## InBaAs [Pnma]
Meep, on r²SCAN+rVV10 results
wire grid polarizer contrast ratio at 193 nm: 12.1 dB
wire-grid polarizer transmittance at 193 nm: 26 %

## Ga₂PtPdCa [I-4m2]
r²SCAN results
product of resistivity and electron mean free path along the least favourable axis: 15.4 ×10⁻¹⁶ Ω m²

## Al₄CuMg [Cmcm], neutral missing Cu atom, Cu-rich
r²SCAN results
ΔE_f: 1.1 eV

## FeCeF₆ [Fm-3m]
r²SCAN+U results
V/N: 19 A^3/atom

## Tl₄Ba [C2/m]
r²SCAN results
interband imaginary permittivity ε″ at 0.5 eV: 85
interband imaginary permittivity ε″ at 0.75 eV: 68
interband imaginary permittivity ε″ at 1 eV: 46
interband imaginary permittivity ε″ at 1.25 eV: 37
interband imaginary permittivity ε″ at 1.5 eV: 31
interband imaginary permittivity ε″ at 2 eV: 23

## TaIrAl [I4mm]
r²SCAN results
D(E_F) with spin-orbit interaction: 0.56 per eV per atom
cohesive energy per atom with spin-orbit coupling (SOC): 6.51 eV per atom

## SnAg₂BaSeS₃ [P1], conduction-band electrons
r²SCAN + SOC results
remark: The undoped crystal's own electrons and holes change the coefficient by 10 μV/K or more up to 10¹⁸ per cm³ at 900 K, and the second set's often at heavier doping and lower temperature too. Those values hang on the gap, and on giving electrons and holes the same relaxation time. r2SCAN usually makes a gap too narrow. HSE06 gives these bands a gap of 1.21 eV
Seebeck coefficient (1e+18 cm⁻³ doping, 300 K): -346 μV/K
Seebeck coefficient (1e+19 cm⁻³ doping, 300 K): -162 μV/K
Seebeck coefficient (1e+20 cm⁻³ doping, 300 K): -46 μV/K

## silicon disulfide (SiS₂) [P2₁/c], on the lattice of GeS2
r²SCANh+SOC results
calculated bandgap: 3.9 eV

## TiIn₂CoO₆ [R3]
GGA-PBEsol results
unit-cell edge length a: 5.286 angstrom
lattice constant c: 14.01 angstrom
density ρ: 6.354 g/cm^3
average nearest-neighbor distance ⟨d_NN⟩: 1.985 angstrom
shortest center-to-vertex distance in the Ti coordination polyhedron: 1.903 angstrom
longest Ti–X distance (X = first-shell neighbor): 2.082 angstrom

## Hg3CdS4 [Pmn21]
HSE results
calculated minimum vertical gap between the valence and conduction bands: 0.89 eV
calculated band gap in the presence of spin-orbit coupling: 0.87 eV
calculated direct band gap with SOC: 0.87 eV

## CsBePO4 [Pnma], holes
HSE06 + SOC results
Seebeck coefficient (1e+18 cm⁻³ doping, 300 K): 650 μV/K
Seebeck coefficient (1e+19 cm⁻³ doping, 300 K): 452 μV/K
Seebeck coefficient (1e+20 cm⁻³ doping, 300 K): 254 μV/K
Seebeck coefficient (1e+21 cm⁻³ doping, 300 K): 71 μV/K

## PaMn₂O₆ [I4/mmm]
r²SCAN+U results
V/N: 11 A^3/atom

## pyrochlore Lu2V2O7 [Fd-3m]
MACE-MPA-0 (machine-learned potential) results
V/N: 11 A^3/atom

## In₂HgF₂ [I4/mmm]
r²SCAN results
reflectivity for light of wavelength 450 nm: 48 %
reflectivity for light of wavelength 550 nm: 40 %
reflectivity for light of wavelength 633 nm: 41 %
reflectivity for light of wavelength 650 nm: 40 %

## ZnTa₄Si [I422]
r²SCAN results
bulk modulus: 215 GPa

## lanthanum nickel manganite (La₂NiMnO₆) [C2/m]
r²SCAN+U results
effective density of states for holes at T = 300 K: 3e+19 per cm³
spacing between the uppermost valence band and the next one of like spin: 0.00 eV
separation of the valence-band edges of the two spin channels: 0.63 eV